First-principles data

| crystal | space group | functional | result |
|---|---|---|---|
| BaMgCu2P2 | P-3m1 | DFT (PBEsol) | conventional cell volume 108.9 Å³; number of formula units Z 1; volume per atom 18.16 Å³ |
| Au<sub>5</sub>InZn<sub>3</sub> | P6<sub>3</sub>/mcm | DFT (r2SCAN) | conventional cell volume 305.3 Å³; number of atoms in the cell 18 |
| calcium iodide (CaI<sub>2</sub>) | Pnnm | DFT (PBEsol) | conventional cell volume 239.3 Å³; number of atoms in the cell 6 |
| Ruddlesden–Popper O<sub>7</sub>Sr<sub>3</sub>Ti<sub>2</sub> | - | r2SCAN+rVV10 | cell volume V 307.0 Å³; number of atoms in the cell 24 |